Simulation summary

When CoGaNiV in #119 is calculated with r²SCAN+SOC, the Co orbital moment for magnetization along the c axis is 0.034 Bohr magnetons, the Ni orbital moment for magnetization along the c axis is 0.023 Bohr magnetons, the Co orbital moment for magnetization along the a axis is 0.034 Bohr magnetons and the Ni orbital moment for magnetization along the a axis is 0.023 Bohr magnetons. We ran r2SCAN on Ta6W in R-3 and found that its mean atoms-in-molecules (AIM) charge on Ta is 0.12 e and its mean atoms-in-molecules (AIM) charge on W is -0.74 e. When Ba2LuBiO6 in R-3 is calculated with r2SCAN, the theoretical density is 8.09 g/cm^3. We ran r²SCAN+U on Co2Mn3O8 in #31 and found that its Co a-axis RMS displacement at 298 K is 0.066 Å, its root mean square displacement (RMSD) of Co along the crystallographic b axis at 298 K is 0.070 Å, its rms displacement of Co along c at 298 K is 0.069 Å, its Mn a-axis RMS displacement at 298 K is 0.052 Å, its root mean square displacement (RMSD) of Mn along the crystallographic b axis at 298 K is 0.053 Å and its rms displacement of Mn along c at 298 K is 0.065 Å. When As2Ca2NRu2 in #12 is calculated with r2SCAN, the number of electrons in occupied 2p states per N atom is 4.2 and the mean energy of the filled nitrogen 2p states measured from the Fermi level is -5.55 eV. We ran HSE06 on CdClMnO2 in #11 and found that its computed min. direct gap is 3.21 eV. When FePt6Pd in I4/mmm is calculated with MACE-MPA-0 (machine-learned potential), the mean atomic volume is 15.3 Å3/atom. When CuNbNiRu in #47 is calculated with HSE06, the computed bandgap energy is 0.00 eV. When O9Pr2W2 in #14 is calculated with r2SCAN, the E_f is -2.98 eV atom⁻¹. When Sb4SSe3Te2 in R3m is calculated with r²SCAN+rVV10, the computed lowest direct band-gap energy E_dir is 0.564 eV. We ran r²SCAN+rVV10 on CuCd2GaTe4 in I-42m (at 300 K) and found that its median mean free path of heat carriers is 96 nm, its median heat-carrier speed is 1.7 km s⁻¹ and its median τ of heat-carrying phonons is 55 ps. When CB electrons in AgSSrTe2Y in #63 is calculated with r²SCAN+SOC (remark: The undoped crystal's own electrons and holes change the coefficient by 10 μV/K or more up to 10¹⁸ per cm³ at 900 K, and the second set's often at heavier doping and lower temperature too. Those values hang on the gap, and on giving electrons and holes the same relaxation time. r2SCAN usually makes a gap too narrow. HSE06 gives these bands a gap of 1.39 eV), the S at carrier concentration 1e+18 cm⁻³ and T = 300 K is -421 uV/K, the S at carrier concentration 1e+19 cm⁻³ and T = 300 K is -229 uV/K, the S at carrier concentration 1e+20 cm⁻³ and T = 300 K is -81 uV/K and the S at carrier concentration 1e+21 cm⁻³ and T = 300 K is -27 uV/K.